First-principles data

We ran HSE06 with spin–orbit coupling on aluminum arsenide/Al0.5Ga0.5As0.4375Sb0.5625 grown on In0.4375Ga0.5625As(001) and found that its conduction band offset E_c(Al0.5Ga0.5As0.4375Sb0.5625) − E_c(AlAs) is 0.417 eV, its valence band offset E_v(AlAs) − E_v(Al0.5Ga0.5As0.4375Sb0.5625) is -0.763 eV, its calculated band gap E_g of AlAs is 1.709 eV and its calculated band gap E_g of Al0.5Ga0.5As0.4375Sb0.5625 is 1.363 eV. When Si0.125Ge0.84375Sn0.03125/ZnS0.1875Se0.8125 grown on GaAs(110) is calculated with HSE06 with spin–orbit coupling (remark: this method failed a lab check: barrier for electrons), the conduction band offset E_c(ZnS0.1875Se0.8125) − E_c(Si0.125Ge0.84375Sn0.03125) is -0.028 eV. We ran a dielectric-dependent hybrid with spin–orbit coupling on Sr0.5Pb0.5ZrO3/PbHfO3 on Ba0.5Ca0.5SnO3(001) (remark: this method failed a lab check: barrier for electrons) and found that its conduction band offset E_c(PbHfO3) − E_c(Sr0.5Pb0.5ZrO3) is -0.766 eV. We ran HSE06 with spin–orbit coupling on AlAs0.9375P0.0625/Al0.6875Ga0.3125As grown on GaAs(110) and found that its conduction band offset E_c(Al0.6875Ga0.3125As) − E_c(AlAs0.9375P0.0625) is 0.186 eV, its valence band offset E_v(AlAs0.9375P0.0625) − E_v(Al0.6875Ga0.3125As) is -0.222 eV, its calculated band gap E_g of AlAs0.9375P0.0625 is 1.986 eV and its calculated band gap E_g of Al0.6875Ga0.3125As is 1.950 eV. We ran HSE06 with spin–orbit coupling on In0.875Al0.125As0.8125Sb0.1875/Al0.6875Ga0.3125As0.25Sb0.75 grown on GaSb(001) and found that its conduction band offset E_c(Al0.6875Ga0.3125As0.25Sb0.75) − E_c(In0.875Al0.125As0.8125Sb0.1875) is 1.065 eV, its valence band offset E_v(In0.875Al0.125As0.8125Sb0.1875) − E_v(Al0.6875Ga0.3125As0.25Sb0.75) is -0.152 eV, its calculated band gap E_g of In0.875Al0.125As0.8125Sb0.1875 is 0.362 eV and its calculated band gap E_g of Al0.6875Ga0.3125As0.25Sb0.75 is 1.275 eV. We ran HSE06 with spin–orbit coupling on In0.4375Ga0.5625As0.625Sb0.375/In0.1875Al0.8125As0.5625Sb0.4375 on InP(001) and found that its conduction band offset E_c(In0.1875Al0.8125As0.5625Sb0.4375) − E_c(In0.4375Ga0.5625As0.625Sb0.375) is 0.737 eV, its valence band offset E_v(In0.4375Ga0.5625As0.625Sb0.375) − E_v(In0.1875Al0.8125As0.5625Sb0.4375) is 0.409 eV, its calculated band gap E_g of In0.4375Ga0.5625As0.625Sb0.375 is 0.404 eV and its calculated band gap E_g of In0.1875Al0.8125As0.5625Sb0.4375 is 1.55 eV. When germanium/magnesium sulfide grown on MgS0.6875Se0.3125(110) is calculated with HSE06 with spin–orbit coupling (remark: this method failed a lab check: barrier for electrons), the conduction band offset E_c(MgS) − E_c(Ge) is 0.655 eV. When In0.3125Al0.6875As0.375P0.625/aluminum arsenide grown on GaAs(001) is calculated with HSE06 with spin–orbit coupling, the conduction band offset E_c(AlAs) − E_c(In0.3125Al0.6875As0.375P0.625) is 0.000 eV, the valence band offset E_v(In0.3125Al0.6875As0.375P0.625) − E_v(AlAs) is -0.055 eV, the calculated band gap E_g of In0.3125Al0.6875As0.375P0.625 is 2.026 eV and the calculated band gap E_g of AlAs is 1.971 eV. We ran a dielectric-dependent hybrid with spin–orbit coupling on AgNbO3/AgTa0.75Nb0.25O3 on PbGeO3(001) (remark: this method failed a lab check: barrier for electrons) and found that its conduction band offset E_c(AgTa0.75Nb0.25O3) − E_c(AgNbO3) is 0.523 eV. When KTaO3/AgTa0.25Sb0.75O3 on SrTiO3(001) is calculated with a dielectric-dependent hybrid with spin–orbit coupling (remark: this method failed a lab check: barrier for electrons), the conduction band offset E_c(AgTa0.25Sb0.75O3) − E_c(KTaO3) is -0.897 eV. We ran a dielectric-dependent hybrid with spin–orbit coupling on β-Al0.5Ga1.5O3/β-AlIn0.5Ga0.5O3 grown on β-Ga2O3(001) and found that its conduction band offset E_c(β-AlIn0.5Ga0.5O3) − E_c(β-Al0.5Ga1.5O3) is -0.211 eV, its calculated band gap E_g of β-Al0.5Ga1.5O3 is 5.39 eV and its calculated band gap E_g of β-AlIn0.5Ga0.5O3 is 5.14 eV. We ran HSE06 with spin–orbit coupling on In0.4375Ga0.5625Sb/InAs0.375Sb0.625 grown on InAs0.375Sb0.625(001) (remark: a layer has next to no gap) and found that its conduction band offset E_c(InAs0.375Sb0.625) − E_c(In0.4375Ga0.5625Sb) is -0.295 eV, its valence band offset E_v(In0.4375Ga0.5625Sb) − E_v(InAs0.375Sb0.625) is 0.161 eV, its calculated band gap E_g of In0.4375Ga0.5625Sb is 0.108 eV and its calculated band gap E_g of InAs0.375Sb0.625 is -0.027 eV. We ran HSE06 with spin–orbit coupling on In0.375Ga0.625As/In0.3125Al0.375Ga0.3125As grown on In0.375Al0.625As(001) and found that its conduction band offset E_c(In0.3125Al0.375Ga0.3125As) − E_c(In0.375Ga0.625As) is 0.389 eV, its valence band offset E_v(In0.375Ga0.625As) − E_v(In0.3125Al0.375Ga0.3125As) is 0.199 eV, its calculated band gap E_g of In0.375Ga0.625As is 0.726 eV and its calculated band gap E_g of In0.3125Al0.375Ga0.3125As is 1.31 eV. We ran HSE06 with spin–orbit coupling on GaP/Al0.125Ga0.875P on Al0.125Ga0.875P(001) and found that its conduction band offset E_c(Al0.125Ga0.875P) − E_c(GaP) is -0.048 eV, its valence band offset E_v(GaP) − E_v(Al0.125Ga0.875P) is 0.079 eV, its calculated band gap E_g of GaP is 2.208 eV and its calculated band gap E_g of Al0.125Ga0.875P is 2.239 eV. When barium stannate/Sr0.5Ca0.5Zr0.75Hf0.25O3 grown on BaSnO3(001) is calculated with a dielectric-dependent hybrid with spin–orbit coupling (remark: this method failed a lab check: barrier for electrons), the conduction band offset E_c(Sr0.5Ca0.5Zr0.75Hf0.25O3) − E_c(BaSnO3) is 3.013 eV. We ran HSE06 with spin–orbit coupling on In0.75Ga0.25As0.375P0.625/In0.625Ga0.375As0.5P0.5 on GaAs(001) and found that its conduction band offset E_c(In0.625Ga0.375As0.5P0.5) − E_c(In0.75Ga0.25As0.375P0.625) is 0.034 eV, its valence band offset E_v(In0.75Ga0.25As0.375P0.625) − E_v(In0.625Ga0.375As0.5P0.5) is -0.019 eV, its calculated band gap E_g of In0.75Ga0.25As0.375P0.625 is 1.136 eV and its calculated band gap E_g of In0.625Ga0.375As0.5P0.5 is 1.150 eV.